Computed values

Formula, Symmetry, Case, Theory, Remark, Result
Mg3Al14O24, Cm, "aluminum vacancy (V(Al)), site 4b at 0.0 0.25 0.38", r2SCAN with HSE06 band edges, -, trap level Et − Ev (2-/3-) 3.12 eV; trap depth Ec − Et (2-/3-) 3.32 eV
C8H3ClO3, P-1, -, r2SCAN+SOC, -, r2SCAN band gap with spin-orbit coupling 2.85 eV
Zn3InAlSe6, R3, -, HSE06 hybrid DFT, -, calculated electronic band gap 2.35 eV
rhombohedral SrCN2(01-12)/tetragonal CdZnTe2(100) [zincblende (110)] junction, -, -, r2SCAN+rVV10 with HSE06 band edges, -, valence band offset (SrCN2 relative to CdZnTe2) -1.48 eV; conduction band offset (SrCN2 relative to CdZnTe2) 1.40 eV
NiRu3As6P2, P2/m, -, r2SCAN meta-GGA, -, V/N 16.1 Å3/atom
P42/mnm IrO2(110) on Fm-3m HfN(100), -, -, r2SCAN+rVV10, -, separation work 4.53 J m⁻²; shortest nearest-neighbor distance across the interface 2.10 angstrom; work function of IrO2 minus that of HfN 3.90 eV
Nb12InAl3, Pmmm, +1.5% uniaxial strain along [010], SevenNet-l3i5 (machine-learned potential), -, ΔE vs. the undeformed cell 1.923 meV/atom; tension-positive uniaxial stress 2.251 GPa
ThPt3Si, I4mm, -, r2SCAN meta-GGA, -, Bader volume averaged over Th sites 20.1 Å3; Bader volume averaged over Pt sites 21.0 Å3; Bader volume averaged over Si sites 8.8 Å3
CsVSeS2, P-1, -, r2SCAN+rVV10, -, E_f -1.18 eV/atom
C8H13ClN4O3, C2, -, r2SCAN+rVV10, -, N 2p electron count per atom (filled states) 3.7; N 2p-band center vs. VBM (occupied states) -6.15 eV; Cl 3p electron count per atom (filled states) 5.7; Cl 3p-band center vs. VBM (occupied states) -0.87 eV
CuMg14ZnO16, Pmmm, -, r2SCAN meta-GGA, -, magnetic moment per atom 0.00 Bohr magnetons per atom
La3Y3Zn3AlSn2, Imm2, -, TM, doubtful: it includes the strain energy of another functional's geometry, E_f -0.50 eV/atom
MnIr5Al6, Cmmm, -, r2SCAN meta-GGA, -, DOS at the Fermi level 0.19 per eV per atom
Zr2Mn5AlB2, P4/mbm, -, r2SCAN meta-GGA, -, Vzz(Zr) 3.22 ×10²¹ V/m²; asymmetry parameter of the electric field gradient at Zr 0.64; abs(CQ) for Zr 13.7 MHz; highest zero-field quadrupole resonance frequency of the Zr nuclei 3.84 MHz; Vzz(Al) 0.70 ×10²¹ V/m²; asymmetry parameter of the electric field gradient at Al 0.00
Li3V5O10, P-1, -, r2SCAN+U, -, energy above the hull (EAH) 57 meV/atom; ρ 3.99 g/cm3
La2Cu4AlSn3, P-4m2, -, r2SCAN meta-GGA, -, real part ε1 of the complex permittivity for 633 nm light 2.1; imaginary part of the dielectric function at 633 nm 18
Yb2RhIrO6, C2/m, -, r2SCAN meta-GGA, -, density of states at the Fermi energy including spin-orbit interaction 0.82 per eV per atom
Cs2DyLuS4, P-3m1, -, r2SCAN+rVV10, -, V/N 27.9 Å3/atom
TiInSn, Cmcm, -, HSE12s, -, calculated electronic band gap 0.00 eV
chalcopyrite BeSiN2, -, -, r2SCAN meta-GGA, -, G-modulus 188 GPa; modulus of elasticity in tension 447 GPa
Sr4Au5Ge2, P2/m, -, r2SCAN meta-GGA, -, reflectance at 450 nm 45 %; reflectance at 550 nm 49 %; reflectance at 633 nm 52 %; reflectance at 650 nm 53 %
Au5Zn6Ga, Cmmm, -, r2SCAN meta-GGA, -, DOS at the Fermi level 0.22 per eV per atom
CaRuO4F, C2/m, -, r2SCAN meta-GGA, -, mh* (10° from a) 37 m0; hole effective mass along [010] 38 m0
LiYCdCl6, P-31c, -, r2SCAN+SOC, -, valence-band spin splitting Δv 0.00 meV; valence-band linear Rashba/Dresselhaus spin-splitting coefficient 0.00 eV Å; conduction-band spin splitting 0.00 meV; conduction-band spin-splitting coefficient α 0.00 eV Å